Simulation summary

Compound, Symmetry, Theory, Result
ScMg2Sn, P4/mmm, r²SCAN, Vzz at the Sc nucleus -0.07 ×10²¹ V/m²; EFG asymmetry parameter η at the Sc site 0.00; Sc quadrupolar coupling constant CQ (absolute value) 0.346 MHz; highest NQR transition frequency for Sc 0.074 MHz; Vzz at the Mg nucleus -1.10 ×10²¹ V/m²; EFG asymmetry parameter η at the Mg site 0.68
KSe3YZn, "Cmcm, no. 63", r2SCAN+rVV10, Vzz at the Zn nucleus -3.68 ×10²¹ V/m²; EFG asymmetry parameter η at the Zn site 0.36; Zn quadrupolar coupling constant CQ (absolute value) 10.8 MHz; highest NQR transition frequency for Zn 3.18 MHz
Fr2SiTe4, "C2/m, no. 12", r2SCAN+rVV10, Vzz at the Si nucleus -2.33 ×10²¹ V/m²; EFG asymmetry parameter η at the Si site 0.20
CsLi2TlBr6, P1, r2SCAN+rVV10, Vzz at the Cs nucleus 6.41 ×10²¹ V/m²; EFG asymmetry parameter η at the Cs site 0.18; Cs quadrupolar coupling constant CQ (absolute value) 0.532 MHz; highest NQR transition frequency for Cs 0.114 MHz; Vzz at the Tl nucleus -7.27 ×10²¹ V/m²; EFG asymmetry parameter η at the Tl site 0.79
Al2O4Sr, "P6122, no. 178", r²SCAN, Vzz at the Sr nucleus -9.47 ×10²¹ V/m²; EFG asymmetry parameter η at the Sr site 0.16; Sr quadrupolar coupling constant CQ (absolute value) 69.8 MHz; highest NQR transition frequency for Sr 11.6 MHz; Vzz at the Al nucleus 0.75 ×10²¹ V/m²; EFG asymmetry parameter η at the Al site 0.31
CaClEuN, "R3m, no. 160", r²SCAN, Vzz at the Ca nucleus 1.38 ×10²¹ V/m²; EFG asymmetry parameter η at the Ca site 0.00; Ca quadrupolar coupling constant CQ (absolute value) 1.36 MHz; highest NQR transition frequency for Ca 0.291 MHz; Vzz at the Eu nucleus 3.76 ×10²¹ V/m²; EFG asymmetry parameter η at the Eu site 0.00
Y3Mg3Zn2Al, P-62m, r²SCAN, Vzz at the Zn nucleus -3.01 ×10²¹ V/m²; EFG asymmetry parameter η at the Zn site 0.00; Zn quadrupolar coupling constant CQ (absolute value) 8.87 MHz; highest NQR transition frequency for Zn 2.66 MHz; Vzz at the Al nucleus -0.86 ×10²¹ V/m²; EFG asymmetry parameter η at the Al site 0.00
In2Na3Pd3, "P-62m, no. 189", r²SCAN, Vzz at the Na nucleus -1.37 ×10²¹ V/m²; EFG asymmetry parameter η at the Na site 0.78; Na quadrupolar coupling constant CQ (absolute value) 3.44 MHz; highest NQR transition frequency for Na 1.88 MHz; Vzz at the Pd nucleus -8.17 ×10²¹ V/m²; EFG asymmetry parameter η at the Pd site 0.24
Ga3NbTi4, "I4/mcm, no. 140", r²SCAN, Vzz at the Ti nucleus -0.66 ×10²¹ V/m²; EFG asymmetry parameter η at the Ti site 0.69; Ti quadrupolar coupling constant CQ (absolute value) 3.93 MHz; highest NQR transition frequency for Ti 0.799 MHz; Vzz at the Nb nucleus 16.7 ×10²¹ V/m²; EFG asymmetry parameter η at the Nb site 0.00
Ag2CuMg5, "Pbam, no. 55", r²SCAN, Vzz at the Cu nucleus 0.68 ×10²¹ V/m²; EFG asymmetry parameter η at the Cu site 0.81; Cu quadrupolar coupling constant CQ (absolute value) 3.60 MHz; highest NQR transition frequency for Cu 1.99 MHz; Vzz at the Ag nucleus -1.24 ×10²¹ V/m²; EFG asymmetry parameter η at the Ag site 0.98
O6SbSr3, "R-3, no. 148", r²SCAN, Vzz at the Sr nucleus 3.47 ×10²¹ V/m²; EFG asymmetry parameter η at the Sr site 0.75; Sr quadrupolar coupling constant CQ (absolute value) 25.6 MHz; highest NQR transition frequency for Sr 4.06 MHz
TiZr8, "I4/mmm, no. 139", r²SCAN, Vzz at the Ti nucleus 0.06 ×10²¹ V/m²; EFG asymmetry parameter η at the Ti site 0.00; Ti quadrupolar coupling constant CQ (absolute value) 0.368 MHz; highest NQR transition frequency for Ti 0.079 MHz
Ag4La3Ni2, "C2/m, no. 12", r²SCAN, Vzz at the Ni nucleus -5.25 ×10²¹ V/m²; EFG asymmetry parameter η at the Ni site 0.96; Ni quadrupolar coupling constant CQ (absolute value) 20.6 MHz; highest NQR transition frequency for Ni 11.8 MHz
S5SeY6, "C2/m, no. 12", r²SCAN, Vzz at the Se nucleus -0.60 ×10²¹ V/m²; EFG asymmetry parameter η at the Se site 0.02
W5RuIr6, Immm, r²SCAN, Vzz at the Ru nucleus 1.46 ×10²¹ V/m²; Ru quadrupolar coupling constant CQ (absolute value) 16.3 MHz; highest NQR transition frequency for Ru 4.73 MHz
Ba3PbCl8, I4/mmm, r2SCAN+rVV10, Vzz at the Pb nucleus 0.022 ×10²¹ V/m²; EFG asymmetry parameter η at the Pb site 0.00; Vzz at the Cl nucleus 2.77 ×10²¹ V/m²; EFG asymmetry parameter η at the Cl site 0.06; Cl quadrupolar coupling constant CQ (absolute value) 5.47 MHz; highest NQR transition frequency for Cl 2.74 MHz
AsSn3Ta12, "Pmmm, no. 47", r²SCAN, Vzz at the As nucleus -2.05 ×10²¹ V/m²; EFG asymmetry parameter η at the As site 0.16; As quadrupolar coupling constant CQ (absolute value) 15.4 MHz; highest NQR transition frequency for As 7.75 MHz
AcAgSeTe, "R-3m, no. 166", r2SCAN+rVV10, Vzz at the Se nucleus 0.62 ×10²¹ V/m²; EFG asymmetry parameter η at the Se site 0.00
C12H10Br2CdN4S2, C2/c, r2SCAN+rVV10, Vzz at the Br nucleus -12.2 ×10²¹ V/m²; EFG asymmetry parameter η at the Br site 0.33; Br quadrupolar coupling constant CQ (absolute value) 91.1 MHz; highest NQR transition frequency for Br 46.4 MHz
GaMg2Zn2, "Immm, no. 71", r²SCAN, Vzz at the Mg nucleus 0.21 ×10²¹ V/m²; EFG asymmetry parameter η at the Mg site 0.08; Mg quadrupolar coupling constant CQ (absolute value) 0.992 MHz; highest NQR transition frequency for Mg 0.297 MHz; Vzz at the Zn nucleus 2.62 ×10²¹ V/m²; EFG asymmetry parameter η at the Zn site 0.15
InSZr3, "C2/m, no. 12", r²SCAN, Vzz at the In nucleus -11.1 ×10²¹ V/m²; EFG asymmetry parameter η at the In site 0.96; In quadrupolar coupling constant CQ (absolute value) 206 MHz; highest NQR transition frequency for In 31.7 MHz; Vzz at the S nucleus -1.22 ×10²¹ V/m²; EFG asymmetry parameter η at the S site 0.78
Mg5Rh4In, P4/mmm, r²SCAN, Vzz at the In nucleus 0.21 ×10²¹ V/m²; EFG asymmetry parameter η at the In site 0.00; In quadrupolar coupling constant CQ (absolute value) 3.97 MHz; highest NQR transition frequency for In 0.662 MHz
NbTa3V8, "P3m1, no. 156", r²SCAN, Vzz at the Nb nucleus 2.42 ×10²¹ V/m²; EFG asymmetry parameter η at the Nb site 0.00; Nb quadrupolar coupling constant CQ (absolute value) 18.8 MHz; highest NQR transition frequency for Nb 3.13 MHz
BaIrAgIn2, P4/mmm, r²SCAN, Vzz at the In nucleus -37.9 ×10²¹ V/m²; EFG asymmetry parameter η at the In site 0.14; In quadrupolar coupling constant CQ (absolute value) 708 MHz; highest NQR transition frequency for In 118 MHz
SrRh6As4, P-6m2, r²SCAN, Vzz at the Sr nucleus -1.76 ×10²¹ V/m²; EFG asymmetry parameter η at the Sr site 0.00; Sr quadrupolar coupling constant CQ (absolute value) 13.0 MHz; highest NQR transition frequency for Sr 2.17 MHz
Li3CeY2Se6, C2/m, r²SCAN, Vzz at the Y nucleus 0.51 ×10²¹ V/m²; EFG asymmetry parameter η at the Y site 0.24
C2In3Y9, "P-3m1, no. 164", r²SCAN, Vzz at the C nucleus 0.08 ×10²¹ V/m²; EFG asymmetry parameter η at the C site 0.00
C14H16N2S4, "C2/c, no. 15", r2SCAN+rVV10, Vzz at the N nucleus -6.67 ×10²¹ V/m²; EFG asymmetry parameter η at the N site 0.49; N quadrupolar coupling constant CQ (absolute value) 3.30 MHz; highest NQR transition frequency for N 2.88 MHz
AlC2GeZr4, "P-6m2, no. 187", r²SCAN, Vzz at the Al nucleus -5.24 ×10²¹ V/m²; EFG asymmetry parameter η at the Al site 0.00; Al quadrupolar coupling constant CQ (absolute value) 18.6 MHz; highest NQR transition frequency for Al 5.57 MHz; Vzz at the Ge nucleus -22.5 ×10²¹ V/m²; EFG asymmetry parameter η at the Ge site 0.00
PdRuV, "Cmc21, no. 36", r²SCAN, Vzz at the V nucleus 1.39 ×10²¹ V/m²; EFG asymmetry parameter η at the V site 0.04; V quadrupolar coupling constant CQ (absolute value) 1.75 MHz; highest NQR transition frequency for V 0.375 MHz; Vzz at the Ru nucleus -1.18 ×10²¹ V/m²; EFG asymmetry parameter η at the Ru site 0.04
Rb3VBr6, P21/c, r2SCAN+U+rVV10, Vzz at the V nucleus 7.15 ×10²¹ V/m²; EFG asymmetry parameter η at the V site 0.14; V quadrupolar coupling constant CQ (absolute value) 8.99 MHz; highest NQR transition frequency for V 1.92 MHz
Ti4CuZnC2, P-6m2, r²SCAN, Vzz at the Cu nucleus -4.63 ×10²¹ V/m²; EFG asymmetry parameter η at the Cu site 0.00; Cu quadrupolar coupling constant CQ (absolute value) 24.6 MHz; highest NQR transition frequency for Cu 12.3 MHz; Vzz at the Zn nucleus -10.7 ×10²¹ V/m²; EFG asymmetry parameter η at the Zn site 0.00